{"compound": "Nb2GaSb3", "space_group": "P-4m2", "method": "PET-OMAD-S (machine-learned potential)", "compression modulus [GPa]": 118}
{"compound": "PuCrTlO6", "space_group": "P-31c", "method": "r²SCAN", "electron effective mass m_n* (density of states) [m_0]": 9.8, "N_c at 300 K [cm^-3]": 7.7e+20, "E(next same-spin CB) − E(lowest CB) [eV]": 0.00, "E_CBM(opposite spin) − E_CBM [eV]": 0.62, "hole eff. mass [m_0]": 2.2, "hole density-of-states effective mass [m_0]": 3.9}
{"compound": "AlBe3RuB", "space_group": "R3m", "system": "temperature: 300, grain: 20", "method": "Boltzmann equation in r2SCAN+rVV10", "κ_l,avg (300 K, phonon BTE, r2SCAN) [W/(m·K)]": 29.67, "300 K lattice thermal conductivity (LTC) in the lowest-κ direction from r2SCAN Boltzmann transport calculations [W/(m·K)]": 28.14, "κ_L anisotropy (max/min) at 300 K from the r²SCAN phonon BTE": 1.16, "mean fractional phonon linewidth at T = 300 K from r²SCAN Boltzmann transport calculations [%]": 0.45, "Wigner coherence term as a fraction of the total lattice thermal conductivity at 300 K (r2SCAN, Boltzmann transport) [%]": 0.56, "average κ_lat (r2SCAN+vdW, 300 K, grain size 20 nm) [W/(m·K)]": 9.02}
{"compound": "BaLiAs", "space_group": "P-6m2", "system": "substitutional Ge impurity at the As site (Ge_As)", "method": "r2SCAN+rVV10 with HSE06 band edges", "(0/+) defect level above the top of the valence band [eV]": 0.21, "(0/+) defect level below the bottom of the conduction band [eV]": 1.02, "(-/0) defect level above the top of the valence band [eV]": 0.65, "(-/0) defect level below the bottom of the conduction band [eV]": 0.57}
{"compound": "Au2AgTeSe3Cl", "space_group": "Cm", "method": "r²SCAN", "volume [Å³ per atom]": 27.3}
{"compound": "MnCeO4", "space_group": "I-4m2", "method": "r2SCAN+U", "net magnetization [μB/atom]": 0.50}
{"compound": "Au2Pd8Se", "space_group": "Imm2", "method": "r²SCAN", "plasma energy [eV]": 3.07, "root-mean-square Fermi velocity [×10⁵ m/s]": 3.54, "product of resistivity and mean free path [×10⁻¹⁶ Ω m²]": 20.1, "lowest plasma frequency ω_p [eV]": 2.55, "maximum plasma frequency [eV]": 3.30, "ρλ product along the best axis [×10⁻¹⁶ Ω m²]": 17.3}
{"compound": "Zn3V2O8", "space_group": "Cmce", "system": "electrons", "method": "HSE06 + spin-orbit coupling", "S at carrier concentration 1e+18 cm⁻³ and T = 900 K [μV K⁻¹]": -837, "S at carrier concentration 1e+19 cm⁻³ and T = 900 K [μV K⁻¹]": -638, "S at carrier concentration 1e+20 cm⁻³ and T = 900 K [μV K⁻¹]": -440, "S at carrier concentration 1e+21 cm⁻³ and T = 900 K [μV K⁻¹]": -243}
{"compound": "Ti2TeS6", "space_group": "C2/m", "method": "r2SCAN+rVV10", "single-crystal elastic constant C46 [GPa]": 25.2}
{"compound": "In2MnO5", "space_group": "Pnma", "method": "r2SCAN+U", "energy above the hull (EAH) [meV atom⁻¹]": 36, "density [g/cc]": 6.65}
{"compound": "Bi2Ba7KSbTe3", "space_group": "P21/m", "system": "neutral Te vacancy (V_Te), Te-rich growth conditions", "method": "r2SCAN+rVV10", "defect formation energy [eV]": 4.50}
{"compound": "ScBaKF6", "space_group": "P-31c", "method": "r²SCAN", "K 3p orbital occupancy per atom": 6.0, "centroid of the occupied K 3p PDOS (E_VBM = 0) [eV]": -9.08, "Ba 5p orbital occupancy per atom": 5.9, "centroid of the occupied Ba 5p PDOS (E_VBM = 0) [eV]": -8.35, "Sc 3d orbital occupancy per atom": 1.0, "centroid of the occupied Sc 3d PDOS (E_VBM = 0) [eV]": -1.56}
{"compound": "orthorhombic YSi (010)/monoclinic Bi2Se3O10 (110) contact", "method": "r2SCAN+rVV10 with HSE06 band edges", "remark": "this method failed a lab check: a barrier's change between two metals on one substrate", "hole injection barrier [eV]": 3.74}
{"compound": "PdIr2Y4", "space_group": "R-3m", "method": "r²SCAN", "single-crystal elastic constant C11 [GPa]": 152, "single-crystal elastic constant C12 [GPa]": 73.9, "single-crystal elastic constant C13 [GPa]": 81.5, "single-crystal elastic constant C33 [GPa]": 137, "single-crystal elastic constant C44 [GPa]": 52.3, "single-crystal elastic constant C14 [GPa]": 16.4}
{"compound": "VLaRbS4", "space_group": "P-1", "method": "r2SCAN+rVV10", "electron effective mass m* [m_0]": 4.40}
{"compound": "Mg3Li2Cl8", "space_group": "C2/m", "method": "r²SCAN", "electron mass parallel to the b-axis [m_0]": 0.39, "electron effective mass at 5° from c* [m_0]": 0.40, "m_e* at 5° from a [m_0]": 0.46}
{"compound": "delafossite silver aluminate", "space_group": "R-3m", "method": "r²SCAN", "E_f [eV/atom]": -2.18}
{"compound": "ZnTi6C", "space_group": "R-3", "method": "r²SCAN", "minimum Ti–C interatomic distance [Å]": 2.07, "minimum Ti–Zn interatomic distance [Å]": 2.89}
{"compound": "CsCd2F5·2H2O", "space_group": "Immm", "system": "(011) slab", "method": "r2SCAN+rVV10", "E_surf [J/m^2]": 0.45}
{"compound": "AlB2N3", "space_group": "Cmc21", "system": "8 GPa", "method": "optB88-vdW", "volume [Å³ per atom]": 7.2}
{"compound": "C30H26N8NiO4S6", "space_group": "P-1", "method": "r2SCAN+rVV10", "mean atoms-in-molecules (AIM) basin volume for Ni [Å³]": 13.2, "mean atoms-in-molecules (AIM) basin volume for C [Å³]": 9.9, "mean atoms-in-molecules (AIM) basin volume for O [Å³]": 16.4, "mean atoms-in-molecules (AIM) basin volume for N [Å³]": 12.7, "mean atoms-in-molecules (AIM) basin volume for H [Å³]": 5.9, "mean atoms-in-molecules (AIM) basin volume for S [Å³]": 25.9}
{"compound": "ZnMgGeO4", "space_group": "P4122", "method": "r²SCAN", "max. polar LO freq. [cm⁻¹]": 738}
{"compound": "ZrYGe4", "space_group": "Amm2", "method": "r²SCAN", "mean atoms-in-molecules (AIM) basin volume for Y [Å³]": 15.4, "mean atoms-in-molecules (AIM) basin volume for Zr [Å³]": 14.8, "mean atoms-in-molecules (AIM) basin volume for Ge [Å³]": 22.1}
{"compound": "Pd2Ta", "space_group": "I4/mmm", "system": "(001) slab, 4.2 Å thick film", "method": "LDA", "remark": "doubtful: it includes the strain energy of another functional's geometry", "E_surf [J/m^2]": 2.62}
{"compound": "Sn4CdSe5", "space_group": "I4/m", "method": "HSE06", "calculated smallest direct gap [eV]": 0.528}
{"compound": "Ag2TeSe4", "space_group": "Pbam", "method": "r2SCAN+rVV10", "unscreened Drude ħω_p [eV]": 2.93, "minimum principal-axis bare plasma energy ħω_p,min [eV]": 1.42, "lowest-energy plasmon [eV]": 16.29, "solar absorptance at zero transmittance [%]": 48, "VLT (10 nm film) [%]": 37, "spectral width of the hyperbolic regime [eV]": 0.00}
{"compound": "HfLaSb", "space_group": "I4/mmm", "method": "r2SCAN+rVV10", "mean atoms-in-molecules (AIM) basin volume for La [Å³]": 26.8, "mean atoms-in-molecules (AIM) basin volume for Hf [Å³]": 20.8, "mean atoms-in-molecules (AIM) basin volume for Sb [Å³]": 35.0}
{"compound": "Ni (111) coating on MgO (001)", "method": "r2SCAN+rVV10 with HSE06 band edges", "electron injection barrier [eV]": 3.24}
{"compound": "InZnScO4", "space_group": "Imma", "method": "PET-OMat-S (machine-learned potential)", "softest optical mode frequency at q = 0 (negative if unstable) [cm⁻¹]": 80.10, "mean κ_lat (T = 300 K) [W/(m·K)]": 11.05, "isotopically pure lattice thermal conductivity κ_pure at 300 K, averaged over x, y and z [W/(m·K)]": 11.13}
{"compound": "Al7Fe5Zr", "space_group": "Imm2", "method": "r²SCAN", "zirconium 4d density of states at the Fermi energy per eV per zirconium atom": 0.80, "iron 3d density of states at the Fermi energy per eV per iron atom": 0.60, "aluminum 3p density of states at the Fermi energy per eV per aluminum atom": 0.17}
{"compound": "Pd3NiSi4", "space_group": "P21/m", "system": "2p core orbital of silicon, reference: silicon, in space group 227", "method": "r²SCAN", "binding energy relative to the Fermi level [eV]": 99.62, "chemical shift of the core level [eV]": 0.83, "core-level binding energy shift due to initial-state effects [eV]": 1.32, "final-state contribution to the core-level shift [eV]": -0.48}
{"compound": "BiAu3Pd12", "space_group": "P4/mmm", "system": "substitutional Ag impurity at the Pd site (Ag_Pd) (site 3 of 5), 1/24 substitution", "method": "r2SCAN+SOC", "remark": "doubtful: it includes the strain energy of another functional's geometry", "substitution energy E_sub [eV]": -0.13}